Computed values

At the r²SCAN+rVV10 level, orthorhombic YCrO₃(100) with a cubic YB₁₂(110) overlayer (remark: this method failed a lab check: work of separation) shows an ideal work of separation (W_sep) of 2.52 J/m². According to r²SCAN+rVV10, cubic La₂Zr₂O₇(110) with a tetragonal MoSi₂(101) overlayer (remark: this method failed a lab check: work of separation) has an ideal work of separation (W_sep) of 0.88 J/m². According to r²SCAN+rVV10, cubic Ag(100) with a cubic HoAs(100) overlayer has an ideal work of separation (W_sep) of 1.48 J/m², a shortest interfacial contact distance of 3.01 angstrom and a ΔΦ (film relative to the substrate) of -0.27 eV. At the r²SCAN+rVV10 level, cubic CuCl(110) with an orthorhombic RuP₂(010) overlayer shows an ideal work of separation (W_sep) of 1.40 J/m², a shortest interfacial contact distance of 2.16 angstrom and a potential step due to the interface dipole of 0.29 eV. At the r²SCAN+rVV10 level, monoclinic YTaO₄(111̄) with a SiO₂(001) (I4̄2d) overlayer shows an ideal work of separation (W_sep) of 2.11 J/m², a shortest interfacial contact distance of 1.64 angstrom and a potential step due to the interface dipole of 2.22 eV. According to r²SCAN+rVV10, cubic PbTiO₃(100) with a cubic GaP(100) overlayer has an ideal work of separation (W_sep) of 1.34 J/m², a shortest interfacial contact distance of 1.87 angstrom and a potential step due to the interface dipole of 0.547 eV. At the r²SCAN+rVV10 level, orthorhombic CaMnO₃(001) with an orthorhombic Y₃GaO₆(110) overlayer shows an ideal work of separation (W_sep) of 2.33 J/m², a shortest interfacial contact distance of 1.97 angstrom and a potential step due to the interface dipole of -1.24 eV. At the r²SCAN+rVV10 level, P-6m2 NbN(10-10) on P63/mmc Hf(10-11), fit 3 shows an ideal work of separation (W_sep) of 4.01 J/m², a shortest interfacial contact distance of 2.02 angstrom and a ΔΦ (film relative to the substrate) of 1.52 eV. At the r²SCAN+rVV10 level, trigonal SrMg₂Bi₂(0001) with a trigonal PtS₂(0001) overlayer shows an ideal work of separation (W_sep) of 0.56 J/m² and a shortest interfacial contact distance of 2.58 angstrom. According to r²SCAN+rVV10, Ga(010) deposited on rutile-structured ZnF₂(110) (remark: this method failed a lab check: a work of adhesion's change between two substrates) has a separation work of 0.66 J/m², a min(W_sep, 2γ_metal) of 0.66 J/m² and a contact angle of 120 deg. At the r²SCAN+rVV10 level, tetragonal Pt₂Si(101) with an orthorhombic ZrSi(010) overlayer, fit 2 shows an ideal work of separation (W_sep) of 2.84 J/m², a shortest interfacial contact distance of 2.26 angstrom and a ΔΦ (film relative to the substrate) of -0.531 eV. According to r²SCAN+rVV10, cubic GaAs(100) with an orthorhombic BaZnOS(010) overlayer has an ideal work of separation (W_sep) of 0.531 J/m², a shortest interfacial contact distance of 2.65 angstrom and a potential step due to the interface dipole of -0.489 eV. According to r²SCAN+rVV10, hexagonal Ti₂GaC(101̄0) with a cubic La(111) overlayer, fit 3 has an ideal work of separation (W_sep) of 2.03 J/m², a shortest interfacial contact distance of 2.64 angstrom and a ΔΦ (film relative to the substrate) of -0.675 eV. At the r²SCAN+rVV10 level, cubic YbIn(110) with a cubic ErMg(110) overlayer shows an ideal work of separation (W_sep) of 2.23 J/m², a shortest interfacial contact distance of 3.18 angstrom and a ΔΦ (film relative to the substrate) of 0.17 eV. At the r²SCAN+rVV10 level, cubic Ge(110) with a cubic Ba₂MgWO₆(110) overlayer, fit 2 shows an ideal work of separation (W_sep) of 1.15 J/m², a shortest interfacial contact distance of 1.96 angstrom and a potential step due to the interface dipole of -1.81 eV. At the r²SCAN+rVV10 level, trigonal HfS₂(0001) with a tetragonal HgCdTe₂(112) [zincblende (110)] overlayer shows an ideal work of separation (W_sep) of 0.195 J/m², a shortest interfacial contact distance of 3.60 angstrom and a potential step due to the interface dipole of -0.168 eV.